First-principles data

Ta₈Ga₂AlGeC₄ (No. 44) | DFT-r2SCAN | average distance between Ge and its 12 nearest neighbours: 2.951 Å